First-principles data

monoclinic GeAs₂Se₅ (space group P2₁/c, monoclinic) / r2SCAN+rVV10 / unit-cell volume (32 atoms): 877.8 Å³